orthorhombic bismuth chromium oxide (BiCrO4) (Cmcm, No. 63); HSE06; magnitude of the largest Cr magnetic moment within atomic spheres 0.78 μB